Simulation summary

crystal, symmetry, functional, result
GaZnAgS3(31-1), #8, r2SCAN+rVV10, surface energy 0.69 J/m²
Co5U, #166, DFT-r2SCAN, density 11.23 g/cm³; cohesive energy 4.87 eV/atom; states at Fermi level 0.85 per eV per atom